First-principles data

(132) intermetallic MnFe₅Al₆ surface [Cmmm] by r²SCAN => E_surf 1.7 J/m²